Computed values

RaH₂ in #194 / r²SCAN / mn* parallel to the (001) plane: 0.43 m0 / me* along c: 0.27 m0